First-principles data

Compound & Space group & System & Method & Remark & Result \\
\hline
AuBeCuGeTe4 & I-4 & - & HSE06+D3 & - & cell volume per atom 25 Å³ per atom \\
Zr3V & Cmcm & on the lattice of Nb3V & r2SCAN meta-GGA & - & electronic DOS in a window of about ±0.2 eV centered on the Fermi energy 1.162 states/eV per atom \\
HfZn3 intermetallic & R-3m & - & r2SCAN meta-GGA & - & ε2^inter(0.5 eV) 62; ε2^inter(0.75 eV) 51; ε2^inter(1 eV) 43; ε2^inter(1.25 eV) 31; ε2^inter(1.5 eV) 26; ε2^inter(2 eV) 18 \\
titanium nitride fluoride (TiNF) & Pmmn & calculated at 300 K & r2SCAN+rVV10 & - & κ-weighted median phonon group velocity for transport along the most conductive direction 4.4 km/s; median lifetime of heat-carrying phonons along the direction of highest thermal conductivity 5.3 ps \\
Sc2TiO5 (scandium titanium oxide) & Amm2 & - & r2SCAN meta-GGA & - & mass density 3.62 g/cm^3; cohesive energy per atom 7.03 eV/atom \\
LaCu3Fe4O12 (lanthanum copper iron oxide) & Im-3 & - & r2SCAN+U and HSE06 & - & frequency of the strongest IR mode 473 cm-1; highest infrared intensity among the vibrational modes 11227 km/mol; combined IR intensity of all vibrational modes 19358 km/mol; highest polar longitudinal optical phonon frequency 642 cm-1 \\
tungsten ditelluride (WTe2) & P-6m2 & n-type conduction & r2SCAN + spin-orbit coupling & The undoped crystal's own electrons and holes change the coefficient by 10 μV/K or more up to 10¹⁹ per cm³ at 900 K, and the second set's often at heavier doping and lower temperature too. Those values hang on the gap, and on giving electrons and holes the same relaxation time. r2SCAN usually makes a gap too narrow & thermopower at 900 K for a doping level of 1e+18 cm⁻³ -237 μV/K; thermopower at 900 K for a doping level of 1e+19 cm⁻³ -499 μV/K; thermopower at 900 K for a doping level of 1e+20 cm⁻³ -331 μV/K; thermopower at 900 K for a doping level of 1e+21 cm⁻³ -147 μV/K \\
AlAsB3P3 & Pm & - & DFT-LDA & - & lowest zone-centre optic mode frequency (negative when imaginary) 68.08 cm-1 \\
hexagonal palladium monotelluride & - & - & r2SCAN meta-GGA & - & Pd-4d N(EF) per eV per Pd atom 0.35; Te-5s N(EF) per eV per Te atom 0.049; Te-5p N(EF) per eV per Te atom 0.59 \\
W2O2Te3Se4Cl8 & Cc & - & r2SCAN+U+rVV10 & - & magnetic polarization J 0.048 T \\
lithium hexafluorosilicate (Li2SiF6) & P-31m & - & vdW-DF2 & doubtful & reciprocal of the direction-averaged inverse hole effective mass 6.866 m0 \\
Ag2ZnF5 (silver zinc fluoride) & Cmcm & (001) face, t_film = 5.3 Å & HISS & doubtful: it includes the strain energy of another functional's geometry & surface energy γ 0.3 J/m² \\
C5Si4Ti & R3m & - & DFT (PBEsol) & - & lowest zone-centre optic mode frequency (negative when imaginary) 91.51 cm-1; ⟨ε∞⟩ 9.588; average lattice thermal conductivity at 300 K 127.5 W/(m·K); κL perpendicular to c at 300 K 173.6 W/(m·K); isotopically pure lattice thermal conductivity κ_pure at 300 K, averaged over x, y and z 145.2 W/(m·K); n∞ (orientational average) 3.096 \\
Hf4Ru12C3 (hafnium ruthenium carbide) & P4/mmm & - & r2SCAN meta-GGA & - & nearest-neighbour bond length d(Ru–C) 1.94 angstrom; shortest Ru–Ru distance 2.74 angstrom; nearest-neighbour bond length d(Hf–Ru) 2.75 angstrom \\
ZnAl2Se3S & P1 & at 600 K & r2SCAN meta-GGA & - & κL along a 4.5 W/(m·K); b-direction phonon thermal conductivity kph 4.5 W/(m·K); c-axis lattice thermal conductivity 5.2 W/(m·K) \\
LiBaAs (lithium barium arsenide) & P-6m2 & mobile holes (h⁺) & HSE06 + spin-orbit coupling & - & thermopower at 300 K for a doping level of 1e+18 cm⁻³ 423 μV/K; thermopower at 300 K for a doping level of 1e+19 cm⁻³ 235 μV/K; thermopower at 300 K for a doping level of 1e+20 cm⁻³ 100 μV/K; thermopower at 300 K for a doping level of 1e+21 cm⁻³ 37 μV/K \\
GaHfN2 (gallium hafnium nitride) & P3m1 & - & r2SCAN+rVV10, from the optical spectrum & - & plasma frequency ωp of the free electrons 4.75 eV \\
film of Hf5Sn3 on GaN(000-1) & - & - & r2SCAN meta-GGA & - & interface energy -0.42 J/m² \\
InIrO4 (indium iridium oxide) & I41md & - & r2SCAN meta-GGA & - & volume-normalised absorption cross-section of a small spherical particle in water over 400–700 nm 15 μm²/μm³; volume-normalised absorption cross-section of a small spherical particle in water over 700–1350 nm 11 μm²/μm³ \\
Ge2Hf3SiTi3 & P-62m & - & r2SCAN meta-GGA & - & K0 146 GPa \\
Pt5Bi8I3 (platinum bismuth iodide) & C2/m & - & r2SCAN+rVV10 & - & K0 50 GPa \\
NiPt3Ge2 (nickel platinum germanide) & Ibam & - & r2SCAN meta-GGA & - & real part of the dielectric function at 633 nm -0.57; dielectric loss factor ε″ at 633 nm wavelength 20 \\
Mg2Cu2Au3 & Cmmm & - & r2SCAN meta-GGA & - & absolute value of eQV_zz/h at the copper nucleus 9.60 MHz; maximum copper nuclear quadrupole resonance (NQR) frequency 4.89 MHz \\
BaMgMnTe3 & Cmcm & - & r2SCAN+rVV10 & - & number of 5p electrons per tellurium atom in filled states 5.2; DOS-weighted average of E − E_VBM over occupied Te 5p states -1.93 eV \\
Rb3PaNp2Se6 (rubidium protactinium neptunium selenide) & C2/m & - & r2SCAN+rVV10 & - & magnetization M 0.8 μ_B/atom \\
KAgAl2S4 & I-42m & - & DFT (PBEsol) & - & static dielectric constant ε0 8 \\
Co3Pt2Ga8 intermetallic & Cmmm & - & r2SCAN meta-GGA & - & elastic constant C11 224 GPa; elastic constant C12 110 GPa; elastic constant C13 81.2 GPa; elastic constant C22 192 GPa; elastic constant C23 116 GPa; elastic constant C33 240 GPa \\
Cu2Mn2WTe6 (copper manganese tungsten telluride) & P-421m & - & HSE06 hybrid DFT & - & calculated direct gap Eg^dir 1.63 eV; calculated band gap with SOC 1.25 eV \\
Ca3Ga4Ge6 (calcium gallium germanide) & C2/m & - & r2SCAN meta-GGA & - & number of 4p electrons per germanium atom in filled states 3.1; occupied Ge 4p band center relative to the Fermi level -3.24 eV \\
Y2Rh5InGa2 & P4/mbm & - & r2SCAN meta-GGA & - & ε2^inter(0.5 eV) 40; ε2^inter(0.75 eV) 24; ε2^inter(1 eV) 33; ε2^inter(1.25 eV) 29; ε2^inter(1.5 eV) 28; ε2^inter(2 eV) 19 \\
Rb2HfW3O12 (rubidium hafnium tungsten oxide) & R-3m & - & r2SCAN meta-GGA & - & ΔE_hull 13 meV per atom; cohesive energy per atom 6.26 eV/atom; mass density 6.47 g/cm^3; formation enthalpy with spin-orbit coupling -2.595 eV/atom \\
NNp2Sb(11-20) & R-3m & t_film = 8.3 Å & DFT (PBEsol) & - & surface energy γ 1.3 J/m² \\